First-principles data

At the r²SCAN level, Co1 Sb1 Sn1 (F-43m) shows a states at the Fermi level per eV per atom of its element (Co 3d) of 0.85, a states at the Fermi level per eV per atom of its element (Sn 5s) of 0.14, a states at the Fermi level per eV per atom of its element (Sn 5p) of 0.16, a states at the Fermi level per eV per atom of its element (Sb 5s) of 0.095 and a states at the Fermi level per eV per atom of its element (Sb 5p) of 0.21.
At the r²SCAN level, Ca5 In2 (Ibam) shows a states at the Fermi level per eV per atom of its element (Ca 3d) of 0.16, a states at the Fermi level per eV per atom of its element (In 5s) of 0.002 and a states at the Fermi level per eV per atom of its element (In 5p) of 0.47.
At the r²SCAN level, Bi1 C1 Sc3 (Cmcm) shows a states at the Fermi level per eV per atom of its element (Sc 3d) of 0.86, a states at the Fermi level per eV per atom of its element (C 2p) of 0.058, a states at the Fermi level per eV per atom of its element (Bi 6s) of 0.009 and a states at the Fermi level per eV per atom of its element (Bi 6p) of 0.17.
According to r²SCAN, TmIr3B2 (P6/mmm) has a states at the Fermi level per eV per atom of its element (Tm 5d) of 0.18, a states at the Fermi level per eV per atom of its element (Ir 5d) of 0.33 and a states at the Fermi level per eV per atom of its element (B 2p) of 0.13.
At the r²SCAN level, Co1 Ir1 Mn1 W1 (Pmmm) shows a states at the Fermi level per eV per atom of its element (W 5d) of 0.40, a states at the Fermi level per eV per atom of its element (Mn 3d) of 0.39, a states at the Fermi level per eV per atom of its element (Co 3d) of 0.58 and a states at the Fermi level per eV per atom of its element (Ir 5d) of 0.30.
According to r²SCAN, Fe1 Ni4 Pt3 (Immm) has a states at the Fermi level per eV per atom of its element (Fe 3d) of 0.50, a states at the Fermi level per eV per atom of its element (Ni 3d) of 1.11 and a states at the Fermi level per eV per atom of its element (Pt 5d) of 0.33.
At the r²SCAN level, Sc3VO (P4/mmm) shows a states at the Fermi level per eV per atom of its element (Sc 3d) of 0.62, a states at the Fermi level per eV per atom of its element (V 3d) of 0.33 and a states at the Fermi level per eV per atom of its element (O 2p) of 0.011.
According to r²SCAN, Sc6 Se8 Ti1 (Fm-3m) has a states at the Fermi level per eV per atom of its element (Sc 3d) of 0.63, a states at the Fermi level per eV per atom of its element (Ti 3d) of 1.52 and a states at the Fermi level per eV per atom of its element (Se 4p) of 0.051.
According to r²SCAN, Si3 Ti2 (Fmmm) has a states at the Fermi level per eV per atom of its element (Ti 3d) of 0.43 and a states at the Fermi level per eV per atom of its element (Si 3p) of 0.040.
According to r²SCAN, Au6 Ba1 Ge3 (R3) has a states at the Fermi level per eV per atom of its element (Ba 5d) of 0.59, a states at the Fermi level per eV per atom of its element (Au 5d) of 0.11, a states at the Fermi level per eV per atom of its element (Ge 4s) of 0.054 and a states at the Fermi level per eV per atom of its element (Ge 4p) of 0.66.
According to r²SCAN+rVV10, Se2 Ta5 (I4/mmm) has a states at the Fermi level per eV per atom of its element (Ta 5d) of 0.71 and a states at the Fermi level per eV per atom of its element (Se 4p) of 0.14.
According to r²SCAN, Ce4 Ga2 O4 S5 (P1) has a states at the Fermi level per eV per atom of its element (Ce 5d) of 0.033, a states at the Fermi level per eV per atom of its element (Ce 4f) of 2.61, a states at the Fermi level per eV per atom of its element (Ga 4s) of 0.058, a states at the Fermi level per eV per atom of its element (Ga 4p) of 0.043, a states at the Fermi level per eV per atom of its element (O 2p) of 0.029 and a states at the Fermi level per eV per atom of its element (S 3p) of 0.066.